Simulation summary

With r²SCAN+rVV10, we obtain for tetragonal FeNi(100)/β-Ta2N(10-10) a work of separation W_sep of 4.19 J/m², a closest atomic contact across the interface of 1.88 Å and a work function difference (FeNi minus Ta2N) of 0.238 eV.
Calculations on Pnma PtGe(001) on P4/nmm SrTiN2(001) with r²SCAN+rVV10 (remark: this method failed a lab check: work of separation) yield a work of separation W_sep of 1.56 J/m².
With r²SCAN+rVV10, we obtain for Immm V3B4(001) on Fm-3m MgO(100), fit 2 (remark: this method failed a lab check: work of separation) a work of separation W_sep of 0.869 J/m².
With r²SCAN+rVV10, we obtain for cubic Ge(110)/cubic SiGe(110), coincidence cell 2 an ideal work of separation of 2.24 J/m², a minimum atom–atom separation across the interface of 2.42 Å and an interface dipole of -0.08 eV.
With r²SCAN+rVV10, we obtain for hexagonal TaB2(10-11)/half-Heusler NbFeSb(110) (remark: this method failed a lab check: work of separation) a work of separation W_sep of 2.91 J/m².
Calculations on tetragonal MgF2(110)/defect chalcopyrite ZnIn2Te4(100) with r²SCAN+rVV10 yield a work of separation W_sep of 0.13 J/m², a closest atomic contact across the interface of 2.94 Å and an interface dipole of 0.08 eV.
Calculations on Cu(111) on YF3(010) (β-YF3 structure) with r²SCAN+rVV10 (remark: this method failed a lab check: a work of adhesion's change between two substrates) yield a work of separation W_sep of 0.39 J/m², a metal–substrate work of adhesion Wa (not exceeding 2σ_metal) of 0.39 J/m² and a contact angle θ of 142 degrees.
Calculations on tetragonal Ta2Ni(211)/fluorite-type PtIn2(110) with r²SCAN+rVV10 yield a work of separation W_sep of 3.11 J/m², a closest atomic contact across the interface of 2.57 Å and a work function difference (Ta2Ni minus PtIn2) of 0.08 eV.